Computed values

Crystal; Symmetry; Case; Functional; Result
monoclinic HfMnAu6; C2/m; under uniaxial strain of +2.4% in the [010] direction; PBEsol+DMFT; "largest long-lived d-shell local moment in the paramagnetic state 3.882 Bohr magnetons; maximum equal-time d-shell moment 3.961 Bohr magnetons"
cubic SrCaFeSnO6; F-43m; -; PBEsol+DMFT; "largest long-lived d-shell local moment in the paramagnetic state 3.800 Bohr magnetons; maximum equal-time d-shell moment 3.954 Bohr magnetons"
tetragonal ScZrV2Sb2; I4mm; -; PBEsol+DMFT; "largest long-lived d-shell local moment in the paramagnetic state 0.355 Bohr magnetons; maximum equal-time d-shell moment 1.940 Bohr magnetons; effective mass enhancement 1.337"
Fe3CuO; Pm-3m; -; PBEsol+DMFT; "largest long-lived d-shell local moment in the paramagnetic state 1.845 Bohr magnetons; maximum equal-time d-shell moment 2.372 Bohr magnetons; effective mass enhancement 4.596"